First-principles data

Within MACE-MPA-0 (machine-learned potential), lanthanum niobate (LaNbO4) (P-4m2) is found to have a unit-cell volume (6 atoms) of 76.53 Å³.

Within optB88-vdW, AlTe2 (C2/m) is found to have a unit-cell volume (12 atoms) of 388.6 Å³ and a volume per atom of 32.38 Å³.

Pb3Ti2O5F4 (I4/mmm) was studied in MACE-MPA-0+D3(BJ) (machine-learned potential), where its unit-cell volume equals 368.0 Å³ and its number of formula units Z equals 2.

Within DFT (r2SCAN), LaNi3PtGa6 (Amm2) is found to have a unit-cell volume of 342.3 Å³ and a number of atoms in the cell of 22.

KSmS2 (R-3m) was studied in SCAN+rVV10, where its unit-cell volume (hexagonal axes, 12 atoms) equals 320.0 Å³.

Within DFT-PBEsol, In4GaAs3Sb2 (Cm) is found to have a unit-cell volume of 588.4 Å³ and a number of atoms in the cell of 20.

Within MACE-MPA-0 (machine-learned potential), rhodium dioxide (RhO2) (I4_1/amd) is found to have a unit-cell volume (12 atoms) of 151.2 Å³ and a volume per atom of 12.60 Å³.

gadolinium oxyselenide (Gd2O2Se) (P6_3/mmc) was studied in DFT (r2SCAN), where its unit-cell volume equals 180.9 Å³, its number of atoms in the cell equals 10 and its volume per atom equals 18.09 Å³.

Sb2GeO5 (Cmc21) was studied in DFT-PBEsol, where its unit-cell volume equals 450.3 Å³ and its number of atoms in the cell equals 32.

Within SevenNet-l3i5 (machine-learned potential), Ru2HfGe2 (I4/mmm) is found to have a unit-cell volume (Z = 2) of 167.9 Å³.

Within vdW-DF2, PrNi5 (P6/mmm) is found to have a unit-cell volume of 92.88 Å³, a number of atoms in the cell of 6 and a volume per atom of 15.48 Å³.

YIr2Sn (I4/mmm) was studied in DFT (LDA), where its unit-cell volume equals 140.2 Å³ and its number of atoms in the cell equals 8.

barium digermanide (BaGe2) (P6_3/mmc) was studied in DFT (r2SCAN), where its unit-cell volume (Z = 2) equals 166.5 Å³.

AgTl2AlF6 (Fm-3m) was studied in AM05, where its unit-cell volume (40 atoms) equals 618.9 Å³ and its volume per atom equals 15.47 Å³.

FeRh4 (I4/m) was studied in DFT-PBEsol (remark: not the ground state), where its unit-cell volume (Z = 2) equals 131.6 Å³.

ScOs2 (Fd-3m) was studied in DFT-PBEsol, where its unit-cell volume equals 391.8 Å³ and its number of formula units Z equals 8.